DFT results

## Ge3Te4 (R-3m, rhombohedral)
optB86b-vdW results
unit cell volume (hexagonal axes): 575.4 Å³
number of atoms in the cell: 21

## TiSiO4 (Cmmm)
rigid-ion Morse (force field) results
unit cell volume: 112.4 Å³
number of atoms in the cell: 12
volume per atom: 9.369 Å³

## LiCuO2 (P21/c)
r²SCAN+rVV10 results
unit-cell volume: 139.4 Å³
number of formula units Z: 4

## SrTiO3 (P21/m)
HSE06 results
unit cell volume (Z = 2): 164.0 Å³
volume per atom: 16.40 Å³

## ordered In0.125Ga0.875As (P3m1, trigonal)
PET-MAD-S 1.6+D3(BJ) (machine-learned potential) results
unit cell volume (16 atoms): 370.4 Å³
volume per atom: 23.15 Å³

## Pb3SeTe2 (P-3m1, trigonal)
PBEsol results
volume of the unit cell: 190.0 Å³
number of atoms in the cell: 6

## Sr2SSe (R3m)
PBEsol+D3(BJ) results
volume of the conventional unit cell (hexagonal axes): 329.0 Å³
number of atoms in the cell: 12

## Al6Co4NbTa (I4/mmm, tetragonal)
OFR2 results
unit-cell volume: 308.8 Å³
number of formula units Z: 2
volume per atom: 12.87 Å³

## Ca3Cu6Ga2 (Im-3m, cubic)
r2SCAN results
cell volume V (Z = 4): 769.1 Å³
volume per atom: 17.48 Å³

## K4Mg4As2BiSb (I4mm)
PET-OMat-S (machine-learned potential) results
unit cell volume (24 atoms): 733.7 Å³

## CaN2O8Sn (C2/m, monoclinic)
MACE-MPA-0 (machine-learned potential) results
unit cell volume: 286.8 Å³
number of atoms in the cell: 24
volume per atom: 11.95 Å³

## C2W3 (Cmcm, orthorhombic)
PBEsol results
unit cell volume (Z = 4): 225.6 Å³

## In4S4SeTe (Imm2, orthorhombic)
PBEsol results
unit cell volume: 616.0 Å³
number of formula units Z: 2
volume per atom: 30.80 Å³

## K3ScV2O8 (P-3m1)
PBEsol results
volume of the conventional unit cell: 211.3 Å³
number of formula units Z: 1

## CoMgO6Ti2 (R3, rhombohedral)
PET-OMat-S (machine-learned potential) results
unit-cell volume (hexagonal axes): 316.8 Å³
number of atoms in the cell: 30
volume per atom: 10.56 Å³

## CdGaHf4N2 (P-6m2, hexagonal)
PBEsol results
volume of the conventional unit cell: 125.9 Å³
number of formula units Z: 1

## LiNSr (P42/mmc, tetragonal)
optB86b-vdW results
volume of the conventional unit cell (6 atoms): 107.3 Å³

## ordered Ge0.5Si0.5O2 (P21212, orthorhombic)
PBE results
volume of the conventional unit cell (12 atoms): 105.0 Å³

## MoWSe6 (Amm2)
r²SCAN+rVV10 results
volume of the conventional unit cell (16 atoms): 389.7 Å³
volume per atom: 24.36 Å³

## O4RhV (Pnc2, orthorhombic)
r²SCANh results
cell volume: 119.4 Å³
number of atoms in the cell: 12

## HfPtS6Sn (Cm, monoclinic)
rev-vdW-DF2 results
unit cell volume: 381.8 Å³
number of formula units Z: 2
volume per atom: 21.21 Å³

## PtCu3 (Pm-3m)
TPSS results
unit-cell volume (4 atoms): 50.33 Å³

## AsCe2GaSb4 (I4mm, tetragonal)
PET-OMat-S (machine-learned potential) results
unit cell volume (16 atoms): 400.2 Å³
volume per atom: 25.01 Å³

## Suzuki phase Br8Li6Mg
r²SCAN+rVV10 results
unit cell volume (60 atoms): 1290 Å³
volume per atom: 21.50 Å³